{"compound": "MgZn3CdTe5", "space_group": "P1", "method": "PBEsol", "volume of the conventional unit cell [Å³]": 301.2, "number of formula units Z": 1}
{"compound": "six-layer hexagonal barium ruthenate", "method": "SevenNet-l3i5 (machine-learned potential)", "unit cell volume [Å³]": 414.7, "number of formula units Z": 6}
{"compound": "Ca2Pd2Cu4P5", "space_group": "I4/mmm", "method": "r²SCAN", "unit cell volume (Z = 2) [Å³]": 402.2}
{"compound": "Yb2Be2NiSi2O10", "space_group": "P21/c", "method": "r²SCAN+U", "unit cell volume (34 atoms) [Å³]": 341.0}